Calculated properties

Task: estimate the r²SCAN result for In3PtBa (I4mm).
Answer: shear modulus 23 GPa and Young's modulus 62 GPa

Task: estimate the GGA-PBEsol result for Cu6AuPt (Fm-3m).
Answer: bulk modulus K 185 GPa

Q: What does r²SCAN give for NiLa3N3 (P4/mmm)?
A: The density ρ is 6.99 g cm⁻³, the atomisation energy per atom is 5.72 eV atom⁻¹ and the Fermi-level density of states is 0.272 per eV per atom.

Task: estimate the GGA-PBEsol result for ilmenite-type ZnSiO3 (R-3).
Answer: bulk modulus K 206 GPa
When it is measured, the bulk modulus is 216 GPa (ilmenite, static compression XRD).

Q: What does r²SCAN fit to orders give for zinc-blende CoO (F-43m) (transition: Néel)?
A: The Curie-Weiss temperature from energy mapping is -855 K and the magnon bandwidth from energy mapping is 60 meV.
Experiment gives CoO (MgO type, Fm-3m) a Curie-Weiss temperature of -330 K.

Q: What does r²SCAN give for germanium in silicon (001) strained by +1% and exposed to tellurium at Δμ = −0.3 eV?
A: The surface energy (E_surf) is 0.362 J/m2, the distance from a phase boundary is 1 eV and the seg. energy is -0.00351 eV.

Task: estimate the r²SCAN+rVV10 result for Pb3La5I (P63/mcm).
Answer: ΔHf -0.97 eV atom⁻¹

Task: estimate the GGA-PBEsol result for V5NiGe2 (I4/mcm).
Answer: ΔHf -0.36 eV atom⁻¹

Q: What does r²SCAN give for Ta2IrCu (I4/mmm)?
A: The lowest zone-centre optic mode frequency (negative when imaginary) is 105.9 cm⁻¹.

Task: estimate the r²SCAN result for CsK2AuO2 (Pnma).
Answer: net magnetic moment μ 0.00 μB/atom

Q: What does HSE06, of the electrons alone, at long wavelengths give for BiH3F6 (R3)?
A: The birefringence magnitude is 0.015 and the n is 1.450.

Task: estimate the r²SCAN+D4 with spin-orbit coupling result for AcAsS (P21/m) (element: As).
Answer: Vzz(As) -32.27 10²¹ V/m², ηQ(As) 0.35, ⁷⁵As quadrupole coupling constant 242.6 MHz and ⁷⁵As NQR frequency 123.8 MHz